First-principles data

Crystal & Space group & System & Theory & Plasma energy of the conductivity under 0.5 eV by DMFT [eV] \\
\hline
orthorhombic TiTaO$_4$ & Cmm2 & double counting: fixed, bands: r2scan, kelvin: 600, wavelength: 5000 & r2SCAN+DMFT at 600 K with no U on the anions and a fixed double counting, paramagnetic, from the conductivity under 0.5 eV & 1.74 \\